crystal, symmetry, functional, E_VBM − E_VBM(opposite spin) [eV], CBM offset between the two spin channels [eV]
chromium tin fluoride (CrSnF4), C2/c, r2SCAN+U, 1.88, 0.34
C5H18CeClO10, P-1, r2SCAN+rVV10, 3.02, 0.78
sodium lithium protactinium chloride (NaLiPaCl6), P-31c, r2SCAN+rVV10, 3.07, 0.33
C12H9Cl2CuN3S, Cc, r2SCAN+rVV10, 0.02, 0.96
cesium strontium uranium chloride (CsSrUCl6), P-31c, r2SCAN+U, 3.40, 0.31
barium silver chromium sulfide (BaAg2CrS4), I222, r2SCAN, 0.01, 0.72
CeNaRb2At6, Fm-3m, r2SCAN+rVV10, 0.97, 0.90
manganese indium aluminum fluoride (MnInAlF6), P312, r2SCAN+U, 0.26, 0.04